Calculated properties

HfInTe2 (P-3m1)
functional: r²SCAN+rVV10
K0: 38 GPa

Pt2PdMn (P4/mmm)
functional: r2SCAN
K0: 201 GPa